Computed values

Q: What does BEEF-vdW give for PtSe<sub>2</sub> (platinum diselenide) [C2/m, #12] (remark: doubtful: it relaxed to a cell whose proportions differ from the given one's by over 8%)?
A: The unit cell volume is 296.0 Å³ and the number of atoms in the cell is 12.

Q: What does DFT-r2SCAN give for fluorite-type AuIn<sub>2</sub>?
A: The unit cell volume (Z = 4) is 284.3 Å³.

Q: What does SevenNet-l3i5+D3(BJ) (machine-learned potential) give for BiTaO<sub>4</sub> (bismuth tantalate) [P2/c, #13]?
A: The unit cell volume is 161.4 Å³ and the number of formula units Z is 2.

Task: estimate the DFT-r2SCAN result for Nb<sub>5</sub>SnTa<sub>2</sub> [I4/mmm, #139].
Answer: unit cell volume (Z = 2) 296.2 Å³